Computed values

At the r2SCAN+rVV10 level, cubic antiperovskite K3OI shows a field gradient Vzz (K) of -8.79 ×10²¹ V/m², a field gradient's asymmetry (K) of 0.00, a quadrupole coupling size (K) of 12.8 MHz, a highest NQR line (K) of 6.41 MHz, a field gradient Vzz (O) of 0.00 ×10²¹ V/m² and a field gradient Vzz (I) of 0.00 ×10²¹ V/m².

At the DFT-r2SCAN level, LiHgPd2F8 (space group C2/m) shows a field gradient Vzz (Li) of -0.054 ×10²¹ V/m², a quadrupole coupling size (Li) of 0.052 MHz and a highest NQR line (Li) of 0.027 MHz.

At the DFT-r2SCAN level, BaLaZn2Si2 (space group P-3m1) shows a field gradient Vzz (Si) of -1.02 ×10²¹ V/m² and a field gradient's asymmetry (Si) of 0.00.

At the DFT-r2SCAN level, Ti2PdAl3 (space group P6_3/mmc) shows a field gradient Vzz (Ti) of -1.03 ×10²¹ V/m², a field gradient's asymmetry (Ti) of 0.00, a quadrupole coupling size (Ti) of 6.15 MHz, a highest NQR line (Ti) of 1.32 MHz, a field gradient Vzz (Pd) of 3.18 ×10²¹ V/m² and a field gradient's asymmetry (Pd) of 0.00.